| formula | space group | case | functional | result |
|---|---|---|---|---|
| orthorhombic Y4C2Bi | No. 63 | - | DFT (r2SCAN) | electrons per atom (filled shells, Y 4d) 1.9; electrons per atom (filled shells, C 2p) 3.4; band centre from the Fermi level (filled shells, C 2p) -1.60 eV; electrons per atom (filled shells, Bi 6s) 1.6; band centre from the Fermi level (filled shells, Bi 6s) -11.23 eV; electrons per atom (filled shells, Bi 6p) 3.8 |
| orthorhombic Rb2K2Sr3CaBi4 | No. 42 | - | DFT (r2SCAN) | lowest optical phonon at the zone centre (negative if imaginary) 32.15 cm⁻¹ |
| LiPO3NH3 | R3 | (3-1-21) surface | DFT (r2SCAN) | surface energy 0.49 J/m2 |
| VAu2 | C2/m | - | MS-B86bl | density of states within about 0.4 eV of the Fermi level 0.765 states/eV per atom |